cubic Ba₂SrSeO₆ (space group Fm3̄m, #225), V(O) center by r²SCAN with HSE06 band edges (remark: further charges may be stable) → zero-phonon line for hole capture in charge state 0 2.31 eV, average phonon energy ⟨ħω⟩ for hole trapping at a defect of charge 0 54 meV